{"formula": "Al1 Ga2 Mg1 Sr1", "sg": "I-4m2", "xc": "DFT (r2SCAN)", "interband ε_2 at 0.5 eV": 12, "interband ε_2 at 0.75 eV": 18, "interband ε_2 at 1 eV": 19, "interband ε_2 at 1.25 eV": 23, "interband ε_2 at 1.5 eV": 24, "interband ε_2 at 2 eV": 26}